Q: What does HSE06 give for AlCuSeS (space group Cc)?
A: The average volume per atom is 20.2 A^3/atom.

Q: What does r²SCAN give for SrPtZn2 (space group R3m)?
A: The average volume per atom is 22.5 A^3/atom.

Q: What does r2SCAN + spin-orbit coupling give for CdBi₂GeO₆ (space group Pbcn)?
A: The band gap Eg including spin-orbit coupling (r2SCAN) is 2.27 eV.

Task: estimate the r2SCAN+rVV10 result for amorphous 53.8In<sub>2</sub>O<sub>3</sub>-27.7SnO<sub>2</sub>-18.5WO<sub>3</sub> (mol%) (remark: a learned potential made the glass).
Answer: Cahill-Pohl minimum thermal conductivity at 300 K 0.87 W m⁻¹ K⁻¹, κ_min (Cahill-Pohl, high-T limit) 0.97 W m⁻¹ K⁻¹, longitudinal elastic wave speed 4.80 km s⁻¹ and transverse acoustic velocity 2.40 km s⁻¹

Q: What does r²SCAN give for AuPd₅Fe₄ (space group P4/mmm)?
A: The density of states at the Fermi energy including spin-orbit interaction is 0.65 per eV per atom.

Task: estimate the HSE06 with spin-orbit coupling result for Pd₂SiS₄ (space group P4/nmm).
Answer: ΔEg (smallest vertical gap minus band gap, HSE06 with SOC) 0.20 eV and spin–orbit lowering of the HSE06 gap Eg -0.01 eV

Task: estimate the r²SCAN result for CdSr₂O₂Br₂ (space group C2/m).
Answer: density of states effective mass for electrons 0.39 mₑ, effective density of states in the conduction band at 300 K 6.2e+18 per cm³, energy difference between the first and second conduction bands 2.04 eV, hole effective mass mp* 2.7 mₑ, mh* (DOS) 5.8 mₑ and effective valence band density of states (300 K) 3.5e+20 per cm³

Q: What does r²SCAN give for Cu₂Sr₃O₇ (space group I4/mmm)?
A: The R at λ = 450 nm is 41 %, the R at λ = 550 nm is 50 %, the R at λ = 633 nm is 53 % and the R at λ = 650 nm is 53 %.

Q: What does HSE06 give for C₁₈H₁₂CuN₂O₂ (space group P2₁/c)?
A: The theoretical smallest direct gap is 2.28 eV.

Task: estimate the GGA-PBEsol result for AlGa₂YN₄ (space group I4̄).
Answer: theoretical minimum vertical band gap 2.494 eV

Task: estimate the PET-OMAD-S (machine-learned potential) result for In₅P₃As₂ (space group Imm2).
Answer: G_Hill 28.75 GPa, VRH Young's modulus 74.40 GPa, isotropic Poisson ratio (VRH) 0.294, Vickers hardness (empirical model) 4.341 GPa, longitudinal acoustic velocity (polycrystalline average) 4.386 km s⁻¹ and speed of sound (shear waves, polycrystal) 2.369 km s⁻¹

Q: What does r2SCAN shifted to the HSE06 gap give for Cu4W3MoO16 (space group P1)?
A: The refractive index in the long-wavelength limit is 2.29, the ion-clamped dielectric constant is 5.25, the RI at 589 nm is 2.38, the Δn(λ → ∞) is 0.302, the birefringence at 589 nm is 0.368 and the Vd is 18.